First-principles data

PBEsol run on rhombohedral CrBa3O6 (R-3) finished: volume of the unit cell (hexagonal axes) = 465.6 Å³, number of formula units Z = 3
r2SCAN run on tetragonal Cu4Pt5Sb (P4/m) finished: cell volume V = 143.3 Å³, number of formula units Z = 1
r2SCAN run on orthorhombic ZnMg2P2 (Cmc2_1) finished: cell volume V = 360.6 Å³, number of formula units Z = 4, volume per atom = 18.03 Å³
r2SCAN run on orthorhombic In2CdGeN4 (Cmc2_1) finished: unit cell volume = 458.9 Å³, number of atoms in the cell = 32
PBE run on cubic HfRbCsI6 (F-43m) finished: unit cell volume = 1694 Å³, number of formula units Z = 4
r²SCAN+rVV10 run on orthorhombic SnCdSBr2 (Cmcm) finished: unit cell volume (20 atoms) = 541.4 Å³
PET-OMAD-S (machine-learned potential) run on V10B4PbSi (I422) finished: unit cell volume = 373.7 Å³, number of formula units Z = 2
r²SCAN+rVV10 run on orthorhombic VSnO3F (Pmn2_1) finished: cell volume V = 274.3 Å³, number of atoms in the cell = 24
MACE-MPA-0 (machine-learned potential) run on rhombohedral MoLa6O12 (R-3) finished: unit cell volume (hexagonal axes) = 926.2 Å³, number of formula units Z = 3
SOGGA run on monoclinic PtPdSr2As2 (Pc) finished: volume of the unit cell (Z = 2) = 269.9 Å³
r2SCAN run on tetragonal OsBaH8 (I-4m2) finished: volume of the conventional unit cell (20 atoms) = 211.4 Å³
PET-MAD-S 1.6+D3(BJ) (machine-learned potential) run on SrThBr6 (C2/m) finished: cell volume = 605.4 Å³, number of formula units Z = 2
r2SCAN run on monoclinic CuFe2Ca3O6 (C2/m) finished: unit-cell volume (Z = 2) = 288.0 Å³
r2SCAN run on CrRe2Ir2 (P63/mmc) finished: volume of the unit cell = 141.7 Å³, number of atoms in the cell = 10
PET-OMAD-S+D3(BJ) (machine-learned potential) run on LuAlCl6 (C2) finished: cell volume = 386.3 Å³, number of formula units Z = 2, volume per atom = 24.15 Å³
r2SCAN run on hexagonal Hf5Zn2N4 (P6_3/mmc) finished: unit-cell volume (22 atoms) = 293.5 Å³, volume per atom = 13.34 Å³